Simulation summary

Formula; Space group; Functional; ω_p [eV]; Fermi-surface rms average of v_F [×10⁵ m/s]; Product of resistivity and mean free path [×10⁻¹⁶ Ω m²]; Plasma frequency along the direction where it is lowest [eV]; Drude plasma energy (maximum over directions) [eV]; ρλ product along the best axis [×10⁻¹⁶ Ω m²]
Al2 Ru1 Sc3; P4/mmm, #123; r2SCAN meta-GGA; 3.68; 5.53; 21.9; 3.62; 3.80; 21.7
Cu2Au5Al2; P1; r2SCAN meta-GGA; 5.34; 8.07; 14.8; 4.85; 5.80; 12.9